Calculated properties

zirconium monotelluride (ZrTe) (space group P4/nmm) by r2SCAN+D4 -> mass density 7.08 g/cm^3, E_compound − E_competing phases 47 meV atom⁻¹, DOS at the Fermi level 0.38 per eV per atom
BaNi₂SbAs (space group I4mm) by r2SCAN -> ρλ along the worst axis 34.5 ×10⁻¹⁶ Ω m²
ZrSnSe₄ (space group C2/m) by r2SCAN+D3(BJ) -> lattice constant a 13.90 Å, b 3.794 Å, c-axis length 6.688 Å, mass density 5.572 g/cm^3, mean distance to the closest neighbouring atom 2.691 Å, conventional unit-cell parameter β 117.4 °
SrPt₅Sb (space group P-1), neutral Sr vacancy (V_Sr) (18-fold site), 42-atom cell, μ_i = μ_i(pure element) by PET-OMAD-S (machine-learned potential) -> E_f 4.01 eV
NiCu2 (space group P-3m1) by r2SCAN -> shear modulus 73.4 GPa, Young's modulus E 194 GPa, Poisson ratio (ν) 0.32, mass density 9.31 g/cm^3, bulk modulus 184 GPa, A^U 1.5
V₄SiC₂P (space group P-6m2) by r2SCAN -> atomic volume 11.1 Å3/atom
BaSrAgInP2H2 (space group Pmna) by HSE06 -> ν (strongest IR line, HSE06) 839 cm^-1, band strength A of the most intense infrared absorption with the HSE06 hybrid functional 4707 km/mol per formula unit, volume-normalized sum of all IR mode intensities calculated with HSE06 74.34 km/mol per Å³, HSE06-calculated ratio of the strongest infrared line's strength to the summed strength of all lines 38 %, highest Γ-point phonon frequency without LO–TO splitting (HSE06) 936 cm^-1
SnS₆ (space group P-1) by derived from the RPA on formation and cohesion (on r2SCAN's orbitals) -> ΔE_f per S atom (RPA) -0.23 eV
La₄BiAsSe₂ (space group P2/m), neutral native La interstitial (Laᵢ), 32-atom cell, μ_i = μ_i(pure element) by PET-MAD-S 1.6 (machine-learned potential) -> E_f 3.58 eV
ordered Hg₀.₅Cd₀.₅S (space group Pmn2₁), La atom occupying a Hg lattice site (La_Hg) by HSE06 -> (0/1+) defect level above the top of the valence band 1.24 eV, (0/1+) defect level below the bottom of the conduction band 0.00 eV
(0001) SrZnSi surface (space group P6₃/mmc) by r2SCAN -> surface formation energy 1.02 J m⁻²
La₂FeIr₄Si₃ (space group P-4m2) by PET-OMat-S (machine-learned potential) (remark: not the ground state; without LO-TO splitting) -> highest Γ-point phonon frequency 414 cm^-1
Sc3RhPd2Sn3 (space group P-62m) by r2SCAN -> DOS at E_F with SOC 0.30 per eV per atom
Al4SnGeTe2 (space group I-4) by HSE06 -> lattice constant a 6.098 Å, c-axis length 12.26 Å, mass density 4.038 g/cm^3, mean distance to the closest neighbouring atom 2.560 Å, minimum distance from Ge to its nearest neighbors 2.470 Å, d_max from Ge to its first coordination shell 2.470 Å
LaYCN₂O₂ (space group P3m1) by r2SCAN -> lowest zone-center optical phonon frequency (negative if imaginary) 104.2 cm^-1, average lattice thermal conductivity at room temperature 4.477 W/(m K), phonon thermal conductivity κ_ph in the plane normal to c at room temperature 5.478 W/(m K), lattice thermal conductivity κ_L along c at room temperature 2.476 W/(m K), average lattice thermal conductivity of the isotopically pure crystal at room temperature 4.477 W/(m K)
P21/c Co2Al9(101) on P-4m2 AlGaAs2(100) [zincblende (110)] by r2SCAN+rVV10 -> minimum atom–atom distance between film and substrate 2.31 Å, interface dipole (ID) -0.38 eV
chalcopyrite CuBSe2 (space group I-42d), neutral Cu vacancy, Cu-rich by r2SCAN -> unrelaxed defect formation energy 0.14 eV
IGZO (InGaZnO₄) (space group P2/m), Hf–vacancy defect pair (Hf_In–V_Zn), long-range-ordered alloy by r2SCAN (remark: the host may rearrange around Hf_In–v_Zn(+1)) -> metastable (0/1+) defect level above the top of the valence band -0.21 eV
ScIrAs (space group P-62m) by r2SCAN -> shear modulus 76.8 GPa, Young's modulus E 201 GPa, Poisson ratio (ν) 0.31, mass density 10.5 g/cm^3, bulk modulus 176 GPa, A^U 0.24
melt-quenched amorphous lanthanum scandium oxide (Sc/(La+Sc) = 0.32) by r2SCAN+rVV10 (remark: a learned potential made the glass) -> ρ 5.675 g/cm^3, elastic modulus 91.773 GPa, ⟨CN_cation⟩ 6.292, bond length (mean) 2.367 Å, energy of formation from the elements -3.712 eV/atom
Lu₂Ta₅V₃Fe₂₀ (space group I-4m2) by r2SCAN -> atomic volume 13.6 Å3/atom
C₁₀H₂₂MgN₄O₁₆P₄ (space group P-1) by r2SCAN+rVV10 -> formation energy relative to the convex hull 192 meV atom⁻¹, E_coh 4.63 eV/atom, mass density 1.95 g/cm^3
TiNi₂Si₆ (space group P-3m1) by TM -> density of electronic states g(E) within roughly 0.2 eV on either side of the Fermi level 0.390 states/eV per atom
LaNiIO6 (space group P312) by r2SCAN shifted to the HSE06 gap -> threshold energy for direct absorption of 1 per micrometer 4.31 eV, theoretical absorption edge offset above E_g 0.37 eV, threshold energy for direct absorption of 10 per micrometer 4.50 eV, optical absorption coefficient for vertical transitions at a wavelength of 589 nm 0.00 per μm, theoretical maximum power conversion efficiency of a 0.5 μm thick solar cell from direct absorption 0.0 %
Gd2BiO2 (space group I4/mmm) by r2SCAN+rVV10 -> bulk modulus B_0 76 GPa
YSc3O6 (space group R-3) by LDA -> theoretical minimum vertical band gap 4.061 eV
Pd₃NiCu₂ (space group P4/mmm), neutral Pd vacancy (V_Pd) (next to 8 Cu), calculated in a cell of 24 atoms by r2SCAN -> density of electronic states g(E) within roughly 0.4 eV on either side of the Fermi level 0.647 states/eV per atom, spin polarization near E_F -47.32 %, M_tot per cell 5.831 Bohr magnetons, largest atomic spin magnetic moment 1.092 Bohr magnetons
amorphous Ge47Sb19Se34 by r2SCAN+rVV10 (remark: a learned potential made the glass) -> harmonic vibrational heat capacity per unit mass at 100 K 0.209 kJ/(kg K), harmonic vibrational heat capacity per unit mass at 150 K 0.248 kJ/(kg K), harmonic vibrational heat capacity per unit mass at 200 K 0.267 kJ/(kg K), harmonic vibrational heat capacity per unit mass at 250 K 0.277 kJ/(kg K), harmonic vibrational heat capacity per unit mass at room temperature 0.283 kJ/(kg K), harmonic vibrational heat capacity per unit mass at 400 K 0.289 kJ/(kg K)
YZr₃Al₈ (space group P3m1) by r2SCAN -> unscreened free-electron (Drude) plasma energy 2.42 eV, first (lowest) plasmon energy 15.86 eV, solar absorptance α_s (opaque) 42 %, luminous transmittance T_lum for a 10 nm thin film 18 %, hyperbolic spectral bandwidth Δ(ħω) 0.00 eV, avg. Im ε_inter for λ from 800 to 2500 nm 41
Mn₄Pd₅Pt₄ (space group I4/m) by r2SCAN -> electronic DOS at the Fermi energy 0.59 per eV per atom
TiIr₂Al₃ (space group Pmc2₁) by r2SCAN -> DOS at E_F with SOC 0.22 per eV per atom, cohesive energy including spin-orbit coupling 5.55 eV/atom
LaNi₂GaGe (space group P4/nmm) by r2SCAN -> shear modulus 35.6 GPa, Young's modulus E 96.8 GPa, Poisson ratio (ν) 0.36, mass density 7.71 g/cm^3, bulk modulus 116 GPa, A^U 1.1